Computed values

| Formula | Symmetry | Method | Remark | Net moment [μB/formula unit] |
|---|---|---|---|---|
| Na8V15O27 | Cm | r2SCAN+U | the magnetic order is undecided | 5.16 |
| AuCs₈Ga₃In₈ | R-3c | r2SCAN | - | 0.00 |
| Co2IrPd4 | Amm2 | r2SCAN | - | 6.52 |
| CsCl-type RhSm | - | TASK | other calculations of this phase find no net moment | 5.50 |
| I₂Pb | I4₁/amd | r2SCAN+rVV10 | - | 0.00 |
| Ca₂CoMoO₆ | I4/m | LDA | another spin order may be lower | 3.00 |
| Lu₂Mn₄O₁₁Sr₂ | Cmmm | PBE+U | another spin order may be lower | 16.00 |
| Co₃PdRh | Cmmm | LDA | another spin order may be lower | 5.58 |
| MnPt₅ | P4/mmm | r2SCAN | not the ground state | 3.60 |
| HfInNTi | P-3m1 | r2SCAN+rVV10 | - | 0.00 |
| NbO₆Re | P1 | r2SCAN+rVV10 | - | 0.00 |
| Al₂Mg₅Ti | C222 | optB86b-vdW | another spin order may be lower | 1.00 |
| stannite Cu₂MnSe₄Sn | - | LDA | other calculations of this phase find no net moment | 4.89 |
| CdMgO₄Zn₂ | Pc | HSE06 | - | 0.00 |
| Br₄O₄Sc₃V | Fmm2 | LDA (VWN) | another spin order may be lower | 2.00 |
| ZrGe8Si3Se24 | C2 | r2SCAN+rVV10 | - | 0.00 |
| S₉Sb₈Se₃ | P-1 | r2SCAN+rVV10 | - | 0.00 |
| Na2Cu2WO6 | C2/m | HSE06 | - | 0.00 |
| IrSb6O12 | R-3 | r2SCAN | - | 0.00 |
| K2CuAlP2 | P-4m2 | r2SCAN+rVV10 | - | 0.00 |
| Mg₂Pt₂Zn | I4/mmm | r2SCAN | - | 0.00 |
| Sc3Si | Pnma | r2SCAN | - | 0.00 |
| Ir₃Si₄ | Pnma | r2SCAN | - | 0.00 |
| Fe₂InPb | Imm2 | SOGGA11 | another spin order may be lower | 3.98 |